monoclinic Sr₂HoMoO₆ (space group P2₁/c) / r2SCAN+U / M_tot (excl. 4f): 1 μB per formula unit / magnetization μ₀M without 4f moments: 0.084 T
orthorhombic V₂Co₃ (space group Cmcm) / PET-OMat-S (machine-learned potential) / volume: 11.5 Å3/atom
tetragonal Ti₂TaCo (space group P4/mmm) / r2SCAN / Co spin moment magnitude (with SOC): 1.33 Bohr magnetons / total spin magnetic moment with spin-orbit coupling: 0.76 μB per formula unit
NaScO₂(10-14) deposited on Rb₂O(110) / r2SCAN+rVV10 / ideal work of separation: 0.721 J/m2 / shortest film–substrate distance: 2.12 Å / dipole-induced potential shift at the interface: 2.56 eV
trigonal Mg₂Ga₂SeS₄ (space group P-3m1), N-on-Se substitution / r2SCAN+rVV10 with HSE06 band edges (remark: further charges may be stable) / (-/0) charge transition level above the VBM: 0.14 eV / (-/0) charge transition level below the CBM: 1.21 eV
tetragonal ordered Ga₀.₅Al₀.₅Sb (space group I-42d) / r2SCAN + spin-orbit coupling (remark: The undoped crystal's own electrons and holes change the coefficient by 10 μV/K or more up to 10¹⁸ per cm³ at 900 K, and the second set's often at heavier doping and lower temperature too. Those values hang on the gap, and on giving electrons and holes the same relaxation time. r2SCAN usually makes a gap too narrow. HSE06 gives these bands a gap of 1.23 eV) / σa/τ (undoped, 600 K): 0.0011 ×10¹⁸ per Ω m s / σa/τ (undoped, 900 K): 0.041 ×10¹⁸ per Ω m s / undoped conductivity σ along lattice vector c divided by scattering time τ at 600 K: 0.00099 ×10¹⁸ per Ω m s / undoped conductivity σ along lattice vector c divided by scattering time τ at 900 K: 0.038 ×10¹⁸ per Ω m s
3C-silicon carbide / r2SCAN / B/G ratio: 1.12 / longitudinal acoustic velocity: 12.4 km/s / shear-wave speed cs: 7.94 km/s / mean acoustic wave velocity: 8.73 km/s / characteristic Debye temperature Θ: 1193 K / κL,min: 3.3 W/m-K; vs lab value: longitudinal speed of sound 11.2 km/s (cubic), Debye temperature 1200 K (3C, 300 K); SiC (phase not stated): transverse speed of sound 7.27 km/s (approximate)
monoclinic NaIn₃Cr₂Cl₉ (space group C2/m) / r2SCAN+U+rVV10 / net spin moment: 0.47 Bohr magnetons per atom